SnSeN2S (I-4m2) by PET-OMat-S (machine-learned potential) → unit cell volume (Z = 2) 159.1 Å³, volume per atom 15.91 Å³
Pd5Sr (P6/mmm) by PET-OMat-S (machine-learned potential) → unit cell volume (Z = 1) 114.5 Å³
Mo3Nb2Cr3N8 (Pm) by DFT-PBEsol (remark: not the ground state) → unit cell volume 152.5 Å³, number of formula units Z 1
half-Heusler NiDySb by DFT-PBE → unit cell volume 256.6 Å³, number of atoms in the cell 12, volume per atom 21.38 Å³